Computed values

Formula; Space group; Functional; Result
rhombohedral BaRh2Cu; R-3m; DFT (r2SCAN); "plasma frequency 2.73 eV; rms Fermi velocity 2.72 ×10⁵ m/s; resistivity times mean free path 19.0 ×10⁻¹⁶ Ω m²; lowest plasma frequency 0.71 eV; highest plasma frequency 3.31 eV; resistivity times mean free path along best axis 12.9 ×10⁻¹⁶ Ω m²"
LaNiAl5; P4/mmm; DFT (r2SCAN); "plasma frequency 4.99 eV; rms Fermi velocity 6.85 ×10⁵ m/s; resistivity times mean free path 15.0 ×10⁻¹⁶ Ω m²; lowest plasma frequency 3.51 eV; highest plasma frequency 5.58 eV; resistivity times mean free path along best axis 12.6 ×10⁻¹⁶ Ω m²"
Ca6P3O; Cmc21; r²SCAN+rVV10; "plasma frequency 1.54 eV; rms Fermi velocity 2.73 ×10⁵ m/s; resistivity times mean free path 62.8 ×10⁻¹⁶ Ω m²; lowest plasma frequency 1.08 eV; highest plasma frequency 2.05 eV; resistivity times mean free path along best axis 38.5 ×10⁻¹⁶ Ω m²"
orthorhombic K2Cu3US5; Cmcm; DFT (r2SCAN); "plasma frequency 1.17 eV; rms Fermi velocity 2.04 ×10⁵ m/s; resistivity times mean free path 80.3 ×10⁻¹⁶ Ω m²; lowest plasma frequency 0.04 eV; highest plasma frequency 2.03 eV; resistivity times mean free path along best axis 26.8 ×10⁻¹⁶ Ω m²"
rhombohedral Cu6Au8Ga; R-3; DFT (r2SCAN); "plasma frequency 6.28 eV; rms Fermi velocity 9.08 ×10⁵ m/s; resistivity times mean free path 11.9 ×10⁻¹⁶ Ω m²; lowest plasma frequency 5.63 eV; highest plasma frequency 6.58 eV; resistivity times mean free path along best axis 10.9 ×10⁻¹⁶ Ω m²"
cubic Sc2PtCu; Fm-3m; DFT (r2SCAN); "plasma frequency 5.44 eV; rms Fermi velocity 5.76 ×10⁵ m/s; resistivity times mean free path 9.81 ×10⁻¹⁶ Ω m²"
Rh4Ir4Pt5; I4/m; DFT (r2SCAN); "plasma frequency 5.43 eV; rms Fermi velocity 3.69 ×10⁵ m/s; resistivity times mean free path 6.87 ×10⁻¹⁶ Ω m²; lowest plasma frequency 5.09 eV; highest plasma frequency 5.58 eV; resistivity times mean free path along best axis 6.69 ×10⁻¹⁶ Ω m²"
orthorhombic Fe2Si; Cmcm; DFT (r2SCAN); "plasma frequency 5.45 eV; rms Fermi velocity 4.40 ×10⁵ m/s; resistivity times mean free path 8.66 ×10⁻¹⁶ Ω m²; lowest plasma frequency 5.27 eV; highest plasma frequency 5.56 eV; resistivity times mean free path along best axis 8.36 ×10⁻¹⁶ Ω m²"
rock-salt NdTe; -; r²SCAN+rVV10; "plasma frequency 5.87 eV; rms Fermi velocity 8.66 ×10⁵ m/s; resistivity times mean free path 12.8 ×10⁻¹⁶ Ω m²"
Ag2Te2Se; P-1; r²SCAN+rVV10; "plasma frequency 1.47 eV; rms Fermi velocity 3.60 ×10⁵ m/s; resistivity times mean free path 97.4 ×10⁻¹⁶ Ω m²; lowest plasma frequency 0.76 eV; highest plasma frequency 1.90 eV; resistivity times mean free path along best axis 68.5 ×10⁻¹⁶ Ω m²"
orthorhombic Sc6PdIn5; Cmmm; DFT (r2SCAN); "plasma frequency 3.07 eV; rms Fermi velocity 3.48 ×10⁵ m/s; resistivity times mean free path 20.4 ×10⁻¹⁶ Ω m²; lowest plasma frequency 2.95 eV; highest plasma frequency 3.20 eV; resistivity times mean free path along best axis 19.2 ×10⁻¹⁶ Ω m²"
hexagonal YMn6As4; P-6m2; DFT (r2SCAN); "plasma frequency 2.01 eV; rms Fermi velocity 2.55 ×10⁵ m/s; resistivity times mean free path 33.2 ×10⁻¹⁶ Ω m²; lowest plasma frequency 1.66 eV; highest plasma frequency 2.57 eV; resistivity times mean free path along best axis 21.1 ×10⁻¹⁶ Ω m²"